compound; space group; theory; result
orthorhombic PdSi; -; rMS-RPBEl; "volume of the conventional unit cell 117.4 Å³; number of formula units Z 4; volume per atom 14.68 Å³"
orthorhombic Sc3CBi; Cmmm; DFT-r2SCAN; cell volume V (20 atoms) 390.4 Å³
monoclinic SrZn2N2; P2/m; PET-OMat-S (machine-learned potential); "unit-cell volume 76.60 Å³; number of atoms in the cell 5; volume per atom 15.32 Å³"
Zr2W3Al; R-3m; DFT-PBEsol; "unit cell volume (hexagonal axes) 319.7 Å³; number of formula units Z 3"
trigonal PbGeI6; P312; PBE+D3(BJ); "unit cell volume 306.3 Å³; number of formula units Z 1"
tetragonal B3P2As; I-4m2; MACE-MPA-0 (machine-learned potential); "cell volume V 147.9 Å³; number of formula units Z 2"
hexagonal Zn3BiPAs2; P-6m2; PET-MAD-S 1.6 (machine-learned potential); "volume of the conventional unit cell 184.9 Å³; number of formula units Z 1"
tetragonal SiS2; I4/mcm; DFT (LDA); "cell volume 200.4 Å³; number of atoms in the cell 12; volume per atom 16.70 Å³"
tetragonal Ce2OsRhAs2O2; P-4m2; DFT-r2SCAN; "unit cell volume 138.7 Å³; number of atoms in the cell 8; volume per atom 17.34 Å³"
orthorhombic TlSbTi2O6; Amm2; DFT-PBEsol; "unit cell volume 251.1 Å³; number of atoms in the cell 20"
AuSi; Cmcm; DFT-r2SCAN; "unit-cell volume 352.0 Å³; number of atoms in the cell 16; volume per atom 22.00 Å³"
C10H6Cl2AuI4N2; P-1; HSE06+D3(BJ); "conventional cell volume 433.7 Å³; number of atoms in the cell 25; volume per atom 17.35 Å³"
Ag2ScAlSTe3; P1; DFT-HSE06; unit-cell volume (8 atoms) 237.8 Å³
hexagonal InP; P63/mmc; GFN1-xTB (tight binding); "cell volume V 82.35 Å³; number of atoms in the cell 4; volume per atom 20.59 Å³"
monoclinic Y6GeTe3Se2; C2/m; DFT-HSE06; "unit cell volume (Z = 2) 640.3 Å³; volume per atom 26.68 Å³"
BaEr2CuO5; Pnma; DFT (LDA); "cell volume V 454.7 Å³; number of formula units Z 4"